Task: estimate the r2SCAN result for LaBiV2O8 (I-4m2) (remark: signs depend on the cell's orientation).
Answer: ions' part of the Pockels coefficient (r13) 15.8 pm/V and ions' part of the Pockels coefficient (r51) 3.71 pm/V

Q: What does r2SCAN give for BiCaO$_3$ (#146) (remark: signs depend on the cell's orientation)?
A: The ions' part of the Pockels coefficient (r33) is 2.29 pm/V, the ions' part of the Pockels coefficient (r41) is 3.34 pm/V, the ions' part of the Pockels coefficient (r51) is -2.01 pm/V, the ions' part of the Pockels coefficient (r13) is -0.79 pm/V, the ions' part of the Pockels coefficient (r11) is 0.11 pm/V and the ions' part of the Pockels coefficient (r22) is 2.09 pm/V.

Task: estimate the r2SCAN result for hexagonal gallium(III) sulfide (remark: signs depend on the cell's orientation).
Answer: ions' part of the Pockels coefficient (r33) 1.65 pm/V, ions' part of the Pockels coefficient (r13) -1.05 pm/V, ions' part of the Pockels coefficient (r51) -0.36 pm/V and ions' part of the Pockels coefficient (r41) 0.19 pm/V

Task: estimate the r2SCAN result for SnPtO$_4$ (#109) (remark: signs depend on the cell's orientation).
Answer: ions' part of the Pockels coefficient (r33) 0.33 pm/V, ions' part of the Pockels coefficient (r51) -0.62 pm/V and ions' part of the Pockels coefficient (r13) 0.90 pm/V

Task: estimate the r2SCAN and r2SCAN+rVV10 result for AlPS4 (P222) (remark: signs depend on the cell's orientation).
Answer: ions' part of the Pockels coefficient (r52) 0.18 pm/V, ions' part of the Pockels coefficient (r41) -0.05 pm/V and ions' part of the Pockels coefficient (r63) -0.07 pm/V

Q: What does r2SCAN give for melilite-type ZnSr$_2$Ge$_2$O$_7$ (remark: signs depend on the cell's orientation)?
A: The ions' part of the Pockels coefficient (r41) is 0.88 pm/V and the ions' part of the Pockels coefficient (r63) is 0.05 pm/V.

Q: What does r2SCAN give for thallium nitrite (TlNO$_2$) (#152) (remark: signs depend on the cell's orientation)?
A: The ions' part of the Pockels coefficient (r41) is -2.94 pm/V and the ions' part of the Pockels coefficient (r11) is 1.20 pm/V.

Task: estimate the r2SCAN result for B$_3$AsO$_6$ (#5) (remark: signs depend on the cell's orientation).
Answer: ions' part of the Pockels coefficient (r43) -7.34 pm/V, ions' part of the Pockels coefficient (r63) 5.35 pm/V, ions' part of the Pockels coefficient (r41) 4.55 pm/V, ions' part of the Pockels coefficient (r61) -4.90 pm/V, ions' part of the Pockels coefficient (r32) -1.01 pm/V and ions' part of the Pockels coefficient (r12) -1.13 pm/V

Q: What does r2SCAN give for BiCuPtS3 (P212121) (remark: signs depend on the cell's orientation)?
A: The ions' part of the Pockels coefficient (r63) is 2.17 pm/V, the ions' part of the Pockels coefficient (r52) is 1.00 pm/V and the ions' part of the Pockels coefficient (r41) is 0.29 pm/V.

Q: What does r2SCAN and r2SCAN+rVV10 give for CdAg$_2$SiTe$_2$Se$_2$ (#5) (remark: signs depend on the cell's orientation)?
A: The ions' part of the Pockels coefficient (r43) is 0.76 pm/V, the ions' part of the Pockels coefficient (r32) is 0.69 pm/V, the ions' part of the Pockels coefficient (r22) is 0.39 pm/V, the ions' part of the Pockels coefficient (r41) is 0.52 pm/V, the ions' part of the Pockels coefficient (r52) is 0.53 pm/V and the ions' part of the Pockels coefficient (r63) is 0.04 pm/V.

Task: estimate the r2SCAN result for CaY2ZrO6 (R3) (remark: signs depend on the cell's orientation).
Answer: ions' part of the Pockels coefficient (r11) -1.06 pm/V, ions' part of the Pockels coefficient (r33) -0.93 pm/V, ions' part of the Pockels coefficient (r13) -0.81 pm/V, ions' part of the Pockels coefficient (r51) -0.37 pm/V, ions' part of the Pockels coefficient (r41) -0.10 pm/V and ions' part of the Pockels coefficient (r22) 0.01 pm/V

Task: estimate the r2SCAN and r2SCAN+rVV10 result for Al$_2$Cu$_2$Te$_3$S (#5) (remark: signs depend on the cell's orientation).
Answer: ions' part of the Pockels coefficient (r63) -0.35 pm/V, ions' part of the Pockels coefficient (r52) -0.28 pm/V, ions' part of the Pockels coefficient (r41) -0.21 pm/V, ions' part of the Pockels coefficient (r43) -0.39 pm/V, ions' part of the Pockels coefficient (r32) -0.20 pm/V and ions' part of the Pockels coefficient (r12) 0.54 pm/V

Q: What does r2SCAN and r2SCAN+rVV10 give for MgHgSn2P4 (I-4) (remark: signs depend on the cell's orientation)?
A: The ions' part of the Pockels coefficient (r63) is 0.11 pm/V, the ions' part of the Pockels coefficient (r41) is 0.28 pm/V, the ions' part of the Pockels coefficient (r51) is -0.05 pm/V and the ions' part of the Pockels coefficient (r13) is -0.01 pm/V.

Task: estimate the r2SCAN result for RhPSe (#198) (remark: signs depend on the cell's orientation).
Answer: ions' part of the Pockels coefficient (r41) -0.15 pm/V

Q: What does r2SCAN and r2SCAN+rVV10 give for MgSrBaAs$_2$ (#36) (remark: signs depend on the cell's orientation)?
A: The ions' part of the Pockels coefficient (r33) is -2.39 pm/V, the ions' part of the Pockels coefficient (r23) is 1.27 pm/V, the ions' part of the Pockels coefficient (r42) is 0.62 pm/V, the ions' part of the Pockels coefficient (r13) is 0.22 pm/V and the ions' part of the Pockels coefficient (r51) is -0.02 pm/V.

Task: estimate the r2SCAN and r2SCAN+rVV10 result for SnZn$_2$Se$_4$ (#121) (remark: signs depend on the cell's orientation).
Answer: ions' part of the Pockels coefficient (r63) 0.35 pm/V and ions' part of the Pockels coefficient (r41) 0.23 pm/V

Task: estimate the r2SCAN result for Cu$_2$BiYO$_2$S$_2$ (#99) (remark: signs depend on the cell's orientation).
Answer: ions' part of the Pockels coefficient (r51) -11.4 pm/V, ions' part of the Pockels coefficient (r13) -2.81 pm/V and ions' part of the Pockels coefficient (r33) 1.59 pm/V

Task: estimate the r2SCAN result for BaSi$_7$N$_{10}$ (#7) (remark: signs depend on the cell's orientation).
Answer: ions' part of the Pockels coefficient (r62) -0.23 pm/V, ions' part of the Pockels coefficient (r23) 0.37 pm/V, ions' part of the Pockels coefficient (r13) 0.06 pm/V, ions' part of the Pockels coefficient (r33) 0.28 pm/V, ions' part of the Pockels coefficient (r53) -0.03 pm/V and ions' part of the Pockels coefficient (r51) -0.06 pm/V

Task: estimate the r2SCAN and r2SCAN+rVV10 result for Cd4Te3Se (Pmm2) (remark: signs depend on the cell's orientation).
Answer: ions' part of the Pockels coefficient (r42) 0.68 pm/V, ions' part of the Pockels coefficient (r23) 0.54 pm/V, ions' part of the Pockels coefficient (r51) -0.66 pm/V, ions' part of the Pockels coefficient (r13) -0.65 pm/V and ions' part of the Pockels coefficient (r33) -0.04 pm/V

Task: estimate the r2SCAN and r2SCAN+rVV10 result for TaAg$_3$Te$_2$Se$_2$ (#35) (remark: signs depend on the cell's orientation).
Answer: ions' part of the Pockels coefficient (r51) -0.18 pm/V, ions' part of the Pockels coefficient (r33) 0.49 pm/V, ions' part of the Pockels coefficient (r13) -0.88 pm/V, ions' part of the Pockels coefficient (r42) 0.29 pm/V and ions' part of the Pockels coefficient (r23) 0.07 pm/V

Q: What does r2SCAN and r2SCAN+rVV10 give for ZnCdSe$_2$ (#8) (remark: signs depend on the cell's orientation)?
A: The ions' part of the Pockels coefficient (r11) is -0.49 pm/V, the ions' part of the Pockels coefficient (r42) is 0.61 pm/V, the ions' part of the Pockels coefficient (r23) is 0.29 pm/V, the ions' part of the Pockels coefficient (r31) is 0.32 pm/V, the ions' part of the Pockels coefficient (r53) is 0.23 pm/V and the ions' part of the Pockels coefficient (r33) is -0.24 pm/V.

Task: estimate the r2SCAN result for TiSiO4 (F-43m) (remark: signs depend on the cell's orientation).
Answer: ions' part of the Pockels coefficient (r41) -1.51 pm/V

Q: What does r2SCAN and r2SCAN+rVV10 give for Ga$_2$ZnTe$_3$S (#1) (remark: signs depend on the cell's orientation)?
A: The ions' part of the Pockels coefficient (r41) is 0.34 pm/V, the ions' part of the Pockels coefficient (r63) is 0.27 pm/V, the ions' part of the Pockels coefficient (r52) is 0.30 pm/V, the ions' part of the Pockels coefficient (r23) is 0.39 pm/V, the ions' part of the Pockels coefficient (r11) is 0.41 pm/V and the ions' part of the Pockels coefficient (r51) is -0.68 pm/V.

Q: What does r2SCAN give for InLa$_5$S$_8$ (#82) (remark: signs depend on the cell's orientation)?
A: The ions' part of the Pockels coefficient (r63) is -0.14 pm/V, the ions' part of the Pockels coefficient (r51) is -0.37 pm/V, the ions' part of the Pockels coefficient (r41) is 0.40 pm/V and the ions' part of the Pockels coefficient (r13) is 0.32 pm/V.